Formula; Space group; Case; measured; Functional; Remark; Result
A-type Y2O3; P-3m1; holes; -; PBEsol on HSE06 bands; -; "total DOS mass m_d* at T = 300 K 1.1 m₀; band-edge effective density of states at T = 300 K 2.9 ×10¹⁹ per cm³; S (model, 1e18 cm⁻³, 300 K) 460 μV/K; modeled (S²σ)_max at 300 K 2.9 μW/(cm K²); high-frequency dielectric constant 3.90; static relative permittivity 20.7"
Rb₄P₂O₇; P6₃/mmc; -; -; DFT-r2SCAN; -; "average volume of rubidium atoms by Bader partitioning 26.1 Å3; average volume of phosphorus atoms by Bader partitioning 2.9 Å3; average volume of oxygen atoms by Bader partitioning 18.1 Å3"
NaPbO(AsO₄); C2/c; -; -; DFT-r2SCAN; -; enthalpy of formation -1.41 eV per atom
CuSO₄·5H₂O; P-1; -; formation enthalpy = -2279.7 kJ/mol for CuSO4(H2O)5; DFT (LDA); -; enthalpy of formation -1.32 eV per atom
hexagonal tungsten carbide; P-6m2; -; bulk modulus = 384 GPa (WC type); DFT-PBEsol; -; bulk modulus 409 GPa
Sc₂MoO₆; I-42m; -; -; WC; -; bulk modulus 161 GPa
Rb₅NbO₄F₂; Amm2; -; -; DFT-r2SCAN; -; "principal EFG component V_zz at the Nb site -1.43 ×10²¹ V/m²; (V_xx − V_yy)/V_zz at the Nb site 0.69; magnitude of the Nb quadrupole coupling constant 11.1 MHz; maximum niobium nuclear quadrupole resonance (NQR) frequency 1.77 MHz; principal EFG component V_zz at the F site -1.01 ×10²¹ V/m²; (V_xx − V_yy)/V_zz at the F site 0.91"
BaRhF₅; P2₁2₁2₁; -; -; DFT-r2SCAN; -; "stiffness coefficient c44 23.4 GPa; stiffness coefficient c55 20.6 GPa; stiffness coefficient c66 32.7 GPa"
Sr3NiScO6; C2/c; -; -; r²SCAN+U; -; "Ni–O nearest-neighbor distance 1.91 Å; Sc–O nearest-neighbor distance 2.09 Å; Sr–O nearest-neighbor distance 2.45 Å"
LaAlH₆; R-3m; free holes; -; r²SCAN with spin–orbit coupling; -; "peak thermoelectric power factor per relaxation time at 300 K 17 ×10¹⁰ W/(m K² s); peak thermoelectric power factor per relaxation time at 600 K 47 ×10¹⁰ W/(m K² s); peak thermoelectric power factor per relaxation time at 900 K 85 ×10¹⁰ W/(m K² s)"
PrAuPb; P6₃/mmc; -; -; DFT-HSE06; 4f levels left out; theoretical bandgap energy 0.00 eV
RbK2NaCl4; Cmcm; -; -; r²SCAN+rVV10; -; "average volume of rubidium atoms by Bader partitioning 30.5 Å3; average volume of potassium atoms by Bader partitioning 21.2 Å3; average volume of sodium atoms by Bader partitioning 9.7 Å3; average volume of chlorine atoms by Bader partitioning 40.5 Å3"
Zr₂PdNi₃In₂; P-4m2; -; -; MACE-MPA-0 (machine-learned potential); -; lowest zone-center optical phonon frequency (negative if imaginary) 18.54 cm^-1
NiPt₈Cu₂; C2/m; -; -; DFT-r2SCAN; -; ρ 18.4 g/cm³
ZrTiVMn3; R3m; (10-17) surface; -; DFT-r2SCAN; -; surface energy 2.19 J m-2
BaMn(CO₃)F₂; P6₃/m; evaluated at temperature T = 300 K; -; r²SCAN+U; -; "lattice contribution to the thermal conductivity 1.4 W/mK; isotopically pure lattice thermal conductivity 1.4 W/mK; phonon thermal conductivity for a grain size of 100 nm 1.3 W/mK; phonon thermal diffusivity 0.59 mm²/s; isochoric volumetric heat capacity 2.39 MJ/(m³ K); heat-capacity-weighted anharmonic phonon linewidth as a percentage of frequency 6.7"